DFT results

formula & symmetry & case & theory & remark & result \\
\hline
TaCo$_{3}$B$_{2}$ & P6/mmm, hexagonal & - & PBEsol & without LO-TO splitting & top optical phonon 748 cm⁻¹ \\
ordered Mg$_{0.25}$Zn$_{0.75}$O & Pmn2$_{1}$, orthorhombic & 600 K & r2SCAN & - & lattice thermal conductivity (a) 11 W/(m K); lattice thermal conductivity (b) 11 W/(m K); lattice thermal conductivity (c) 13 W/(m K) \\
VCr$_{4}$Al & P4/mmm, tetragonal & - & r2SCAN & - & reflectance (450 nm) 53 %; reflectance (550 nm) 51 %; reflectance (633 nm) 53 %; reflectance (650 nm) 53 % \\
Y$_{5}$MgIn$_{3}$ & P6$_{3}$/mcm, hexagonal & - & r2SCAN & - & energy of formation -0.51 eV per atom \\
CaYbI4 & C2/m & - & r2SCAN+rVV10 & - & distance to the next valence band 0.00 eV \\
Sr$_{3}$Al$_{3}$Ge$_{2}$SbO$_{14}$ & P321, trigonal & - & r2SCAN & - & mean on site force constant (Sr) 109 N/m; mean on site force constant (Al) 411 N/m; mean on site force constant (Ge) 626 N/m; mean on site force constant (Sb) 633 N/m; mean on site force constant (O) 263 N/m \\
Sc$_{4}$SnS$_{2}$ & Cmcm, orthorhombic & - & r2SCAN & - & interband ε2 (0.5 eV) 59; interband ε2 (0.75 eV) 36; interband ε2 (1 eV) 21; interband ε2 (1.25 eV) 18; interband ε2 (1.5 eV) 14; interband ε2 (2 eV) 12 \\
Na$_{3}$Tl$_{2}$InO$_{6}$ & C2/m, monoclinic & - & HSE06 & - & computed band gap 2.23 eV \\
Mg3Pd3Ga2 & Cmcm & - & r2SCAN & - & reflectance (450 nm) 48 %; reflectance (550 nm) 71 %; reflectance (633 nm) 78 %; reflectance (650 nm) 79 % \\
Ba$_{2}$InGaO$_{5}$ & Cmc2$_{1}$, orthorhombic & - & r2SCAN & - & electrons per atom (filled shells, Ba 5p) 5.9; band centre from the valence band top (filled shells, Ba 5p) -10.31 eV; electrons per atom (filled shells, In 5s) 0.7; band centre from the valence band top (filled shells, In 5s) -4.39 eV; electrons per atom (filled shells, In 5p) 0.8; band centre from the valence band top (filled shells, In 5p) -2.37 eV \\
NaYP2O7 & #4 & - & r2SCAN & - & electron Frohlich coupling 3.01; electron polaron binding 191 meV; electron polaron mass 1.0 m_e; hole Frohlich coupling 10.4; mean longitudinal polar phonon 61 meV \\
Ba2Pt6GaAs & R-3m & - & r2SCAN & - & energy of formation -0.78 eV per atom \\
YSc$_{5}$N$_{6}$ & C2/m, monoclinic & (10$\bar{1}$)-oriented surface, outermost layer YSc$_{5}$N$_{6}$, subsurface YSc$_{5}$N$_{6}$ & r2SCAN & - & tensile surface stress averaged over directions 3.1 N/m \\
Cs$_{2}$SiS$_{3}$ & C2/m, monoclinic & -2.25% strain applied along the [010] axis & PBEsol & - & lowest optical phonon at the zone centre (negative if imaginary) 29.68 cm⁻¹; mean electronic relative permittivity 3.660; long-wavelength refractive index (mean over directions) 1.913 \\
Al$_{2}$CS & I$\bar{4}$2d, tetragonal & (112)-oriented surface & r2SCAN+rVV10 & - & surface energy 1.73 J/m² \\
AlTiPt$_{6}$ & P4/mmm, tetragonal & - & PBEsol+DMFT & - & largest lasting moment of a d shell in the paramagnet 0.000 μB; largest instantaneous moment of a d shell 1.549 μB; mass enhancement of the quasiparticles 1.007 \\
Sr2MnSb2 & Pnma & (010) surface, ending in SrSb over Mn, from the bulk band edges & r2SCAN+rVV10 & - & surface ionization energy 3.93 eV \\
Cd$_{5}$ZnTe$_{3}$SSe$_{2}$ & Cm, monoclinic & - & HISS+SOC & - & computed band gap 1.47 eV \\
tetragonal SrZrO3 & I4/mcm & O vacancy, site 4a at 0 0 0.25 & r2SCAN with HSE06 band edges & further charges may be stable; The perfect crystal gains by a distortion that a defect or a carrier set off in another calculation, so it is probably unstable at 0 K, and these numbers are for the undistorted form & zero phonon line (hole capture at charge +1) 3.68 eV; relaxation energy (hole capture at charge +1) 1.26 eV; mean phonon energy (hole capture at charge +1) 50 meV; lower bound on the Huang Rhys factor (hole capture at charge +1) 25.2; classical barrier to nonradiative capture (hole capture at charge +1) 1.15 eV; emission peak if radiative (hole capture at charge +1) 2.41 eV \\
ScIr$_{3}$Al$_{2}$ & P4/mmm, tetragonal & - & r2SCAN & - & quadrupole coupling size (Al) 1.55 MHz; highest NQR line (Al) 0.466 MHz \\
LaSc$_{2}$Ga$_{4}$ & Immm, orthorhombic & - & r2SCAN & - & interband ε2 (0.5 eV) 34; interband ε2 (0.75 eV) 24; interband ε2 (1 eV) 25; interband ε2 (1.25 eV) 26; interband ε2 (1.5 eV) 25; interband ε2 (2 eV) 14 \\
Sr2Cu4AuGe3 & P-4m2 & - & r2SCAN & - & field gradient Vzz (Sr) 0.84 ×10²¹ V/m²; field gradient's asymmetry (Sr) 0.84; quadrupole coupling size (Sr) 6.18 MHz; highest NQR line (Sr) 0.969 MHz \\
Ti$_{4}$Mo$_{3}$Pd & Pmmm, orthorhombic & - & r2SCAN & - & absorption of a small sphere in water (400 to 700 nm) 13 μm²/μm³; absorption of a small sphere in water (700 to 1350 nm) 4.2 μm²/μm³ \\
Ba$_{2}$IrO$_{4}$ & I4/mmm, tetragonal & - & r2SCAN & - & shear modulus 55 GPa; Young's modulus 143 GPa \\
UGa$_{2}$ & P6/mmm, hexagonal & - & r2SCAN & - & reflectance (450 nm) 48 %; reflectance (550 nm) 52 %; reflectance (633 nm) 52 %; reflectance (650 nm) 51 % \\
TaVIr$_{6}$Al$_{4}$ & I4/mmm, tetragonal & - & r2SCAN & - & lowest optical phonon at the zone centre (negative if imaginary) 87.18 cm⁻¹ \\
Mg2GaSbN4 & Pc & - & a learned potential, harmonic, on a structure that the potential relaxed and DFT didn't & - & lowest optical phonon at Γ (negative if imaginary) by a learned potential 132 cm⁻¹; highest phonon at Γ without the LO shift by a learned potential 744 cm⁻¹; lowest phonon among the waves that double the cell (negative if imaginary) by a learned potential 98 cm⁻¹; most imaginary phonon (negative, or 0 if there is none) by a learned potential 0 cm⁻¹; top of the phonon spectrum by a learned potential 807 cm⁻¹; mean phonon frequency by a learned potential 419 cm⁻¹ \\
Mg$_{2}$SnSiP$_{4}$ & I$\bar{4}$, tetragonal & Mg 2p core-level photoemission, reference: magnesium, in space group 194 & r2SCAN & - & binding energy from the valence band top 48.99 eV; binding energy shift -0.51 eV; initial state part of the shift -1.45 eV; screening part of the shift 0.94 eV \\
NbSiSb & P4/nmm, tetragonal & - & HSE06 + spin-orbit coupling & - & undoped carriers of each sign (300 K) 6.8e+20 per cm³; undoped carriers of each sign (600 K) 7.2e+20 per cm³; undoped carriers of each sign (900 K) 7.9e+20 per cm³ \\
amorphous SiCO (atomic ratio Si:C:O = 64:29:7, 2.610 g/cm3) & - & - & r2SCAN+rVV10 & a learned potential made the glass; this method failed its lab check; its conductivities tend to be low & Allen-Feldman thermal conductivity (100 K) 0.428 W/(m K); Allen-Feldman thermal conductivity (150 K) 0.624 W/(m K); Allen-Feldman thermal conductivity (200 K) 0.750 W/(m K); Allen-Feldman thermal conductivity (250 K) 0.832 W/(m K); Allen-Feldman thermal conductivity (400 K) 0.949 W/(m K); Allen-Feldman thermal conductivity (500 K) 0.983 W/(m K) \\
Ag$_{2}$O(110) covered by NiSi$_{2}$(110) & - & - & r2SCAN+rVV10 & this method failed a lab check: work of separation & work of separation 2.48 J/m² \\
BaGaF5 & C2/c & - & r2SCAN & - & field gradient Vzz (Ba) -3.62 ×10²¹ V/m²; field gradient's asymmetry (Ba) 0.03; quadrupole coupling size (Ba) 20.6 MHz; highest NQR line (Ba) 10.3 MHz; field gradient Vzz (Ga) 9.88 ×10²¹ V/m²; field gradient's asymmetry (Ga) 0.73 \\